Crystal, Space group, Method, Result
Na3LiTh2Se6, C2/m, r²SCAN+rVV10, field gradient Vzz (Li) 0.014 ×10²¹ V/m²; field gradient's asymmetry (Li) 0.14; quadrupole coupling size (Li) 0.014 MHz; highest NQR line (Li) 0.007 MHz; field gradient Vzz (Th) 7.10 ×10²¹ V/m²; field gradient's asymmetry (Th) 0.09
Ba4CePd3O12, C2/m, DFT (r2SCAN), field gradient Vzz (Ce) -1.72 ×10²¹ V/m²; field gradient's asymmetry (Ce) 0.12
Cd3Al2Si3O12, Ia-3d, DFT (r2SCAN), field gradient Vzz (Si) -1.23 ×10²¹ V/m²; field gradient's asymmetry (Si) 0.00; field gradient Vzz (O) 6.17 ×10²¹ V/m²; field gradient's asymmetry (O) 0.21; quadrupole coupling size (O) 3.82 MHz; highest NQR line (O) 1.13 MHz
MnNiRhSn, I-4m2, DFT (r2SCAN), field gradient Vzz (Mn) -0.72 ×10²¹ V/m²; field gradient's asymmetry (Mn) 0.00; quadrupole coupling size (Mn) 5.72 MHz; highest NQR line (Mn) 1.72 MHz; field gradient Vzz (Ni) -2.05 ×10²¹ V/m²; field gradient's asymmetry (Ni) 0.00
KPtTeO6, P312, DFT (r2SCAN), field gradient Vzz (K) -2.48 ×10²¹ V/m²; field gradient's asymmetry (K) 0.14; quadrupole coupling size (K) 3.62 MHz; highest NQR line (K) 1.81 MHz; field gradient Vzz (Te) 10.9 ×10²¹ V/m²; field gradient's asymmetry (Te) 0.23
BaNiCuSi, P63mc, DFT (r2SCAN), field gradient Vzz (Si) 3.80 ×10²¹ V/m²; field gradient's asymmetry (Si) 0.00
Y2Cu2Zn, P4/mbm, DFT (r2SCAN), field gradient Vzz (Zn) 3.82 ×10²¹ V/m²; field gradient's asymmetry (Zn) 0.00; quadrupole coupling size (Zn) 11.3 MHz; highest NQR line (Zn) 3.38 MHz
Ce3AlS6, Cmc21, DFT (r2SCAN), field gradient Vzz (Al) -0.65 ×10²¹ V/m²; field gradient's asymmetry (Al) 0.56; quadrupole coupling size (Al) 2.30 MHz; highest NQR line (Al) 0.654 MHz
Ti6RhGe2, P-62m, DFT (r2SCAN), field gradient Vzz (Rh) 19.5 ×10²¹ V/m²; field gradient's asymmetry (Rh) 0.00; field gradient Vzz (Ge) 10.3 ×10²¹ V/m²; field gradient's asymmetry (Ge) 0.02; quadrupole coupling size (Ge) 48.9 MHz; highest NQR line (Ge) 8.15 MHz
LaCu2InSn, P4/nmm, DFT (r2SCAN), field gradient Vzz (La) 5.43 ×10²¹ V/m²; field gradient's asymmetry (La) 0.00; quadrupole coupling size (La) 27.0 MHz; highest NQR line (La) 5.80 MHz; field gradient Vzz (In) -8.30 ×10²¹ V/m²; field gradient's asymmetry (In) 0.00
Y6InSi2Te3, C2/m, r²SCAN+rVV10, field gradient Vzz (In) 12.3 ×10²¹ V/m²; field gradient's asymmetry (In) 0.91; quadrupole coupling size (In) 230 MHz; highest NQR line (In) 35.6 MHz; field gradient Vzz (Si) 0.45 ×10²¹ V/m²; field gradient's asymmetry (Si) 0.16
C2H8Br3CuNO, P-1, r²SCAN+rVV10, field gradient Vzz (N) 1.60 ×10²¹ V/m²; field gradient's asymmetry (N) 0.42; quadrupole coupling size (N) 0.789 MHz; highest NQR line (N) 0.675 MHz; field gradient Vzz (Cu) -12.2 ×10²¹ V/m²; field gradient's asymmetry (Cu) 0.21
Pd2CuP, Pnma, DFT (r2SCAN), field gradient Vzz (Cu) 2.08 ×10²¹ V/m²; field gradient's asymmetry (Cu) 0.77; quadrupole coupling size (Cu) 11.1 MHz; highest NQR line (Cu) 6.06 MHz; field gradient Vzz (P) 1.34 ×10²¹ V/m²; field gradient's asymmetry (P) 0.57
NbPdGa2, P4/mmm, DFT (r2SCAN), field gradient Vzz (Nb) 5.82 ×10²¹ V/m²; field gradient's asymmetry (Nb) 0.00; quadrupole coupling size (Nb) 45.0 MHz; highest NQR line (Nb) 7.50 MHz; field gradient Vzz (Pd) 5.15 ×10²¹ V/m²; field gradient's asymmetry (Pd) 0.00
Ta5W4Mn, P4/mmm, DFT (r2SCAN), field gradient Vzz (Mn) -2.98 ×10²¹ V/m²; field gradient's asymmetry (Mn) 0.00; quadrupole coupling size (Mn) 23.8 MHz; highest NQR line (Mn) 7.13 MHz
NaSrCeBr6, P-31c, r²SCAN+U, field gradient Vzz (Na) 0.017 ×10²¹ V/m²; field gradient's asymmetry (Na) 0.00; quadrupole coupling size (Na) 0.044 MHz; highest NQR line (Na) 0.022 MHz; field gradient Vzz (Sr) 0.44 ×10²¹ V/m²; field gradient's asymmetry (Sr) 0.00